zinc blende cadmium telluride, B_i migration, 1+ charge state
functional: RPA+ on r2SCAN's orbitals
remark: this method missed its lab check
E_mig for diffusion in three dimensions: 0.63 eV

rhombohedral lithium tantalate, In_i migration, 3+ charge state
functional: DFT (r2SCAN)
energy barrier for migration within the (0 0 1) plane: 3.65 eV
upper limit of the migration energy for three-dimensional diffusion: 4.21 eV

diamond-cubic silicon, vacancy-mediated tin diffusion on the silicon sublattice, 1- charge state, unpaired electrons: 1
functional: RPA+ on HSE06's orbitals
remark: The program warned of gap_may_close and lost_moment; this method missed its lab check
E_mig for diffusion in three dimensions: 1.46 eV

RbThSe2F (space group P2_1/m), fluorine vacancy hopping, ion charge: -1, path: the easiest
functional: r2SCAN+rVV10 on a learned potential's paths
diffusion energy barrier: 0.89 eV

paraguanajuatite (bismuth selenide), Bi_i migration, ion charge: 3, path: the easiest
functional: r2SCAN+rVV10 on a learned potential's paths
diffusion energy barrier: 1.07 eV

3C-silicon carbide, N_i migration, neutral charge state, unpaired electrons: 1
functional: RPA+ on HSE06's orbitals
remark: HSE06's own value at that k-point differs by 0.56 eV from that with the cell's usual sampling, so the defect's levels disperse or its state differs; The program warned of lost_moment; this method missed its lab check
E_mig for diffusion in three dimensions: 2.06 eV

GaAs, Te migration by the vacancy mechanism, zinc-blende, on As's site, paired with a vacancy of As, charge -2
functional: RPA+ on HSE06's orbitals
remark: The program warned of gap_may_close; this method missed its lab check
E_mig for diffusion in three dimensions: 3.17 eV

zinc blende indium phosphide, Ta_i migration, 4+ charge state, unpaired electrons: 1
functional: hybrid DFT (HSE06)
E_mig for diffusion in three dimensions: 1.88 eV